## CaFeO(PO4) (C2/c, monoclinic)
r2SCAN results
net moment: 0.0 μB/atom

## RuReO4 (Pc, monoclinic)
r2SCAN results
net moment: 0.0 μB/atom

## RbKYTaO5 (P4/nmm)
r2SCAN results
net moment: 0.0 μB/atom

## SrGeTeO6 (P312, trigonal)
HSE06 results
net moment: 0.0 μB/atom

## PrPd5Cu2 (I4/mmm, tetragonal)
PBEsol results
remark: 4f moments left out
net moment: 0.0 μB/atom

## NaAlS2 (I-42d, tetragonal)
r2SCAN results
net moment: 0.0 μB/atom

## Ni(NH3)2Cl2 (C2/m, monoclinic)
r2SCAN+rVV10 results
net moment: 0.0 μB/atom

## CaO2 (C2/c)
r2SCAN results
net moment: 0.0 μB/atom